ScSbTe3 in Pnma by HSE06 + SOC => intrinsic carrier density at 600 K 9.7e+15 per cm³, intrinsic carrier density at 900 K 4.1e+17 per cm³
CuInSnS4 in Imma by HSE06 + SOC => intrinsic carrier density at 900 K 6.4e+16 per cm³